At the r²SCAN level, Tm$_5$S$_7$ [C2/m, no. 12] shows an interband contribution to ε$_2$ at 0.5 eV of 1.4, an interband contribution to ε$_2$ at 0.75 eV of 3.7, an interband contribution to ε$_2$ at 1 eV of 4.3, an interband contribution to ε$_2$ at 1.25 eV of 3.2, an interband contribution to ε$_2$ at 1.5 eV of 3.0 and an interband contribution to ε$_2$ at 2 eV of 1.4.
According to r²SCAN, SnAl$_3$Au$_4$ [Pmm2, no. 25] has an unscreened plasma frequency of 6.74 eV, an RMS Fermi velocity of 10.7 ×10⁵ m/s, a ρ·λ of 12.2 ×10⁻¹⁶ Ω m², a minimum plasma frequency of 5.12 eV, a plasma frequency along the direction where it is highest of 7.53 eV and a product of bulk resistivity and mean free path (ρ$_{0λ}$) along the optimal axis of 10.2 ×10⁻¹⁶ Ω m².
According to r2SCAN+rVV10, C$_{14}$H$_8$Cl$_4$N$_2$OS [P$\bar{1}$, no. 2] has a valence-band separation E$_{v1}$ − E$_{v2}$ of 0.05 eV.
At the HSE level, Y2Pd2O5 [P42/m] shows a high-frequency dielectric constant of 5.45, an index of refraction of 2.33, a birefringence of 0.243, a normal-incidence reflectance below the band gap of 0.160 and an electronic polarizability of 16.0 Å³ per formula unit.
At the r2SCAN+rVV10 level, CsKSnSeS2 [C2/m] shows a C$_{46}$ of -0.9 GPa.
At the r2SCAN+rVV10 level, C$_5$NCl$_5$ [Pc, no. 7] shows a formation enthalpy of -0.1 eV/atom.
At the r2SCAN with HSE06 band edges level, the Ti$_2$AlN–6H-SiC (000$\bar{1}$) interface (remark: this method failed its lab check) shows an n-SBH of -0.03 eV and a p-SBH of 2.94 eV.
According to LDA (VWN), a sheet of Nb2CSe2 [P-3m1] (2 layers) has an electronic density of states near the Fermi level (within about 0.2 eV) of 0.201 states/eV per atom.
At the r2SCAN+U level, K4CaCu2O4 [P41212] shows a V/N of 19 Å³/atom.
According to PET-OMAD-S (machine-learned potential), Al$_2$Ga$_3$AsNP$_3$ [C222$_1$, no. 20] has a bulk modulus B$_0$ of 90 GPa.
At the r2SCAN+rVV10 level, Cs2Y2PuS6 [C2/m] shows a V/N of 31 Å³/atom.
According to r²SCAN, Ga$_2$InN$_3$ [Cc, no. 9] has a mean vibrational wavenumber of the In sublattice of 167 cm-1, a mean vibrational wavenumber of the Ga sublattice of 234 cm-1 and a mean vibrational wavenumber of the N sublattice of 566 cm-1.
According to r²SCAN, TiWIr6 [P-6m2] has an orbital-resolved DOS at E$_F$ for Ti 3d (eV⁻¹ per Ti atom) of 0.15, an orbital-resolved DOS at E$_F$ for W 5d (eV⁻¹ per W atom) of 0.22 and an orbital-resolved DOS at E$_F$ for Ir 5d (eV⁻¹ per Ir atom) of 0.36.
At the r²SCAN level, recoil-free γ-ray resonance absorption by iridium-193 in Au$_2$AgIrBa$_6$ [R3, no. 146] shows an isomer shift at Ir nuclei with respect to a metallic Ir absorber of 3.09 mm/s.
At the PBE0 level, a complex of substitutional Ga on the Hf site and substitutional Y on the Hf site in ordered Hf$_{0.5}$Zr$_{0.5}$O$_2$ [Pc, no. 7] (modeled as an ordered alloy) (remark: the host may rearrange around Ga_Hf–Y_Hf(+1); the host may rearrange around Ga_Hf(+1)) shows an E$_b$ (positive = bound) for Ga$_{\mathrm{Hf}}^{•}$ + Y$_{\mathrm{Hf}}^{×}$ ⇌ (Ga$_{\mathrm{Hf}}$-Y$_{\mathrm{Hf}}$)$^{•}$ of 0.94 eV.
According to r²SCAN, Au$_3$Pd$_2$Ti$_2$ [C2/m, no. 12] has an orbital-resolved DOS at E$_F$ for Ti 3d (eV⁻¹ per Ti atom) of 1.31, an orbital-resolved DOS at E$_F$ for Pd 4d (eV⁻¹ per Pd atom) of 0.15 and an orbital-resolved DOS at E$_F$ for Au 5d (eV⁻¹ per Au atom) of 0.091.